With HSE06 + spin-orbit coupling, we obtain for p-type carriers in Ba₅Sb₂OSe [P4/mmm, #123] a S (600 K, doping 1e+18 cm⁻³) of 462 uV/K, a S (600 K, doping 1e+19 cm⁻³) of 266 uV/K, a S (600 K, doping 1e+20 cm⁻³) of 95 uV/K and a S (600 K, doping 1e+21 cm⁻³) of 47 uV/K.
Calculations on holes in Mg4TeSe3 [R3m] with r2SCAN + spin-orbit coupling yield a S (600 K, doping 1e+18 cm⁻³) of 514 uV/K, a S (600 K, doping 1e+19 cm⁻³) of 316 uV/K, a S (600 K, doping 1e+20 cm⁻³) of 124 uV/K and a S (600 K, doping 1e+21 cm⁻³) of 47 uV/K.